When Al<sub>3</sub>Mg (Pm-3m) is calculated with PBEsol with the coupling to phonons, the Sommerfeld coefficient γ is 4.81 mJ/(mol K²).
We ran PBEsol with the coupling to phonons on PaSn4 (P4/mmm) and found that its Sommerfeld coefficient γ is 13.13 mJ/(mol K²).